DFT results

compound & space group & theory & remark & result \\
\hline
Nb4C2SiSn & P-6m2, no. 187 & PET-OMAD-S (machine-learned potential) & - & cell volume V (8 atoms) 117.0 Å³ \\
cesium thallium mercury sulfide CsTlHgS2 & P2/c, no. 13 & PBEsol & - & unit cell volume 340.2 Å³; number of atoms in the cell 10; volume per atom 34.02 Å³ \\
CsNa2TaSe3S & Cm & HSE06 & - & cell volume V (16 atoms) 525.1 Å³; volume per atom 32.82 Å³ \\
Ca2RuN2 & I4/mmm & LDA & - & volume of the unit cell (Z = 2) 149.2 Å³; volume per atom 14.93 Å³ \\
EuCo2Si2 & I4/mmm & MACE-MPA-0 (machine-learned potential) & - & cell volume (10 atoms) 156.5 Å³; volume per atom 15.65 Å³ \\
lanthanum gallium aluminum oxide La2GaAlO6 & R-3, no. 148 & MACE-MPA-0 (machine-learned potential) & - & volume of the unit cell (hexagonal axes, 30 atoms) 349.3 Å³ \\
indium gallium aluminum phosphide InGaAl4P6 & P1, no. 1 & PBEsol & - & conventional cell volume (12 atoms) 253.6 Å³; volume per atom 21.14 Å³ \\
Ag2CuIn & Pmm2 & r2SCAN & - & cell volume V 68.47 Å³; number of atoms in the cell 4; volume per atom 17.12 Å³ \\
zinc cadmium selenide ZnCd4Se5 & R3m, no. 160 & r2SCAN+D4 & - & unit cell volume (hexagonal axes) 818.1 Å³; number of formula units Z 3 \\
intermetallic FeCo2Pd & C2/m, no. 12 & EAM (force field) & - & volume of the conventional unit cell 97.18 Å³; number of formula units Z 2 \\
MgVP4O12 & C2/c, no. 15 & r2SCAN+U & - & conventional cell volume 869.8 Å³; number of formula units Z 4; volume per atom 12.08 Å³ \\
ZrGe2Si3N8 & R-3m, no. 166 & PBEsol & - & volume of the conventional unit cell (hexagonal axes, Z = 3) 409.5 Å³ \\
hafnium niobium phosphide HfNbP & P-62m, no. 189 & r2SCAN & - & unit cell volume 150.3 Å³; number of formula units Z 3 \\
vanadium chromium boride V2CrB6 & P6/mmm, no. 191 & r2SCAN & - & unit-cell volume 69.84 Å³; number of formula units Z 1 \\
calcium titanium zirconium oxide Ca2TiZrO6 & P4/mmm, no. 123 & rigid-ion Morse (force field) & - & volume of the conventional unit cell 127.2 Å³; number of formula units Z 1; volume per atom 12.72 Å³ \\
intermetallic Gd2YAg2Al & I4mm, no. 107 & PBEsol & - & unit cell volume (24 atoms) 557.9 Å³; volume per atom 23.25 Å³ \\
gold indium tin antimonide AuIn2Sn2Sb & R-3m, no. 166 & r2SCAN & - & cell volume V (hexagonal axes, Z = 3) 463.4 Å³ \\
cesium thallium fluoride CsTlF2 & Amm2, no. 38 & HSE06 & - & cell volume (Z = 2) 215.0 Å³ \\
sodium iridium sulfide NaIrS2 & P63/mmc, no. 194 & PBEsol & - & unit cell volume 143.0 Å³; number of atoms in the cell 8 \\
intermetallic Ni4AuCuSn2 & Amm2, no. 38 & PBEsol & - & cell volume V 217.7 Å³; number of atoms in the cell 16 \\
Nb3C3Sb & P21/m & r2SCAN & - & volume of the unit cell 994.0 Å³; number of atoms in the cell 70; volume per atom 14.20 Å³ \\
rubidium hafnium telluride RbHf5Te8 & C2/m, no. 12 & r2SCAN & - & unit cell volume (Z = 2) 833.8 Å³ \\
Ga3PAs2 & Cc & PBEsol & - & volume of the conventional unit cell (Z = 4) 522.1 Å³ \\
vanadium chromium osmium silicide V3Cr2OsSi2 & Pmm2, no. 25 & r2SCAN & - & conventional cell volume (8 atoms) 99.76 Å³ \\
MoVTe2Se2 & P3m1 & rev-vdW-DF2 & - & volume of the conventional unit cell (6 atoms) 135.8 Å³ \\
Rh2InGe2 & P-3m1 & PBEsol & - & volume of the unit cell 85.20 Å³; number of atoms in the cell 5 \\
intermetallic Cu3Ag & I4/mmm, no. 139 & PET-OMAD-S (machine-learned potential) & - & unit cell volume (8 atoms) 101.5 Å³ \\
SbSiTe4 & P-1 & r2SCAN+rVV10 & - & conventional cell volume (Z = 6) 1202 Å³; volume per atom 33.38 Å³ \\
tin titanium oxide SnTiO3 & Amm2, no. 38 & PBE & - & unit-cell volume (Z = 2) 131.0 Å³; volume per atom 13.10 Å³ \\
TiTaNbRh & P4mm & PET-OMat-S (machine-learned potential) & - & unit-cell volume 66.84 Å³; number of formula units Z 1 \\
lanthanum ruthenium aluminum oxide La2RuAlO6 & Fm-3m, no. 225 & LDA & doubtful & unit-cell volume (Z = 4) 444.2 Å³ \\
SrPdCu2Ga4 & R-3m & r2SCAN & - & unit cell volume (hexagonal axes) 432.2 Å³; number of atoms in the cell 24; volume per atom 18.01 Å³ \\